{"formula": "tetragonal Ti2Y2KO5S2", "sg": "P4/mmm", "xc": "r2SCAN", "net moment [μB/formula unit]": 1.00}
{"formula": "Cs4K2Pd3C6", "sg": "P31m", "xc": "r2SCAN", "net moment [μB/formula unit]": 0.00}
{"formula": "monoclinic InCuRb2I6", "sg": "P2_1/c", "xc": "r2SCAN+rVV10", "net moment [μB/formula unit]": 0.00}
{"formula": "monoclinic tantalum trichloride", "sg": "C2/m", "xc": "vdW-DF3-opt2", "net moment [μB/formula unit]": 0.00}
{"formula": "orthorhombic Re2ThSiC", "sg": "Cmcm", "xc": "r2SCAN", "net moment [μB/formula unit]": 0.00}
{"formula": "hexagonal RuB3", "sg": "P-6m2", "xc": "r2SCAN", "net moment [μB/formula unit]": 0.00}
{"formula": "hexagonal In2Rb2As2O", "sg": "P6_3/mmc", "xc": "r2SCAN+rVV10", "net moment [μB/formula unit]": 0.00}
{"formula": "tetragonal RhIrMnW", "sg": "I-4m2", "xc": "r2SCAN", "remark": "not the ground state", "net moment [μB/formula unit]": 3.46}